DFT results

FeCoSr2O6 (space group I4/mmm, tetragonal) by r²SCAN+U -> interband ε2 (3 eV) 6.3, interband ε2 (5 eV) 1.1
Sn2CuMgLa (space group I-4m2, tetragonal) by r2SCAN -> interband ε2 (3 eV) 14, interband ε2 (5 eV) 8.7
Zn5Rh2Ca5 (space group C2/m, monoclinic) by r2SCAN -> interband ε2 (0.5 eV) 76, interband ε2 (0.75 eV) 47, interband ε2 (1 eV) 27, interband ε2 (1.25 eV) 21, interband ε2 (1.5 eV) 16, interband ε2 (2 eV) 12
Al2ZnRh4Mg (space group P4/mmm, tetragonal) by r2SCAN -> interband ε2 (3 eV) 10, interband ε2 (5 eV) 3.8
Zn2NiMgLa (space group Imm2, orthorhombic) by r2SCAN -> interband ε2 (3 eV) 9.6, interband ε2 (5 eV) 4.9
Nb2CuTe4 (space group P3m1, trigonal) by r²SCAN+rVV10 -> interband ε2 (0.5 eV) 11, interband ε2 (0.75 eV) 1.8, interband ε2 (1 eV) 0.76, interband ε2 (1.25 eV) 1.6, interband ε2 (1.5 eV) 9.4, interband ε2 (2 eV) 12
IrNi2Ge (space group P4/mmm, tetragonal) by r2SCAN -> interband ε2 (3 eV) 17, interband ε2 (5 eV) 9.0
Zn2AgY5 (space group I4/mcm, tetragonal) by r2SCAN -> interband ε2 (3 eV) 5.5, interband ε2 (5 eV) 5.2
PtIrBa2N (space group P4/mmm, tetragonal) by r²SCAN+rVV10 -> interband ε2 (0.5 eV) 6.0, interband ε2 (0.75 eV) 6.9, interband ε2 (1 eV) 14, interband ε2 (1.25 eV) 14, interband ε2 (1.5 eV) 13, interband ε2 (2 eV) 12
In2PdMg2 (space group I41/amd, tetragonal) by r2SCAN -> interband ε2 (0.5 eV) 76, interband ε2 (0.75 eV) 49, interband ε2 (1 eV) 36, interband ε2 (1.25 eV) 26, interband ε2 (1.5 eV) 19, interband ε2 (2 eV) 14
Pd8Zn3P2 (space group Cmmm) by r2SCAN -> interband ε2 (0.5 eV) 49, interband ε2 (0.75 eV) 46, interband ε2 (1 eV) 46, interband ε2 (1.25 eV) 35, interband ε2 (1.5 eV) 28, interband ε2 (2 eV) 18
TiWMn2 (space group Fm-3m) by r2SCAN -> interband ε2 (0.5 eV) 36, interband ε2 (0.75 eV) 14, interband ε2 (1 eV) 13, interband ε2 (1.25 eV) 24, interband ε2 (1.5 eV) 35, interband ε2 (2 eV) 54
AuBa2Sb2 (space group C2/m, monoclinic) by r²SCAN+rVV10 -> interband ε2 (3 eV) 9.6, interband ε2 (5 eV) 7.4
InZn3Au4Sr2 (space group P-4m2, tetragonal) by r2SCAN -> interband ε2 (0.5 eV) 82, interband ε2 (0.75 eV) 64, interband ε2 (1 eV) 37, interband ε2 (1.25 eV) 32, interband ε2 (1.5 eV) 26, interband ε2 (2 eV) 14